According to DFT-r2SCAN, La2TeF4 [R-3m] has an elastic modulus c11 of 168 GPa, an elastic modulus c12 of 80.0 GPa, an elastic modulus c13 of 42.3 GPa, an elastic modulus c33 of 159 GPa, an elastic modulus c44 of 34.5 GPa and an elastic modulus c14 of 9.9 GPa. According to r2SCAN+rVV10, BiK3P2S8 [P2_12_12_1] has an elastic modulus c11 of 39.9 GPa, an elastic modulus c12 of 8.5 GPa, an elastic modulus c13 of 8.2 GPa, an elastic modulus c22 of 35.9 GPa, an elastic modulus c23 of 13.6 GPa and an elastic modulus c33 of 39.4 GPa.